DFT results

[DFT-r2SCAN] MgIrSi [Pnma]: unit-cell volume = 184.3 Å³, number of formula units Z = 4
[DFT-PBEsol] NaCl-type YbSe: unit cell volume = 187.3 Å³, number of formula units Z = 4
[DFT-r2SCAN] Sc2B3C [P6/mmm]: unit cell volume = 113.5 Å³, number of formula units Z = 2
[PET-OMat-S (machine-learned potential)] TaTiCo6 [P4/mmm]: volume of the conventional unit cell = 93.77 Å³, number of atoms in the cell = 8, volume per atom = 11.72 Å³
[DFT-r2SCAN] AlAm2TaO6 [I4/m]: unit-cell volume = 236.6 Å³, number of atoms in the cell = 20, volume per atom = 11.83 Å³
[DFT-PBEsol] Cu2Ag2SnSb [P4mm]: cell volume (6 atoms) = 106.3 Å³, volume per atom = 17.72 Å³
[DFT-HSE06] Nb3CoAl3Si2 [P-62m]: unit-cell volume (9 atoms) = 130.1 Å³
[DFT-r2SCAN] Ba3MgO [Pm-3m]: cell volume V = 175.0 Å³, number of formula units Z = 1
[DFT-PBE] Cu2ZnSnSe4 [I-42m]: volume of the unit cell (Z = 2) = 382.7 Å³
[DFT-r2SCAN] Na4Ge2Te5 [P-1]: conventional cell volume (22 atoms) = 687.9 Å³
[HSE06+D3] GeH3BCl5NSi [P21/m]: cell volume V = 512.2 Å³, number of atoms in the cell = 24
[DFT-r2SCAN] PtAu2 [P-3m1]: unit cell volume (3 atoms) = 50.00 Å³